With r2SCAN+rVV10, we obtain for rhombohedral BaCl6Pt [R-3m, rhombohedral] a conventional cell volume (hexagonal axes) of 606.7 Å³, a number of formula units Z of 3 and a volume per atom of 25.28 Å³.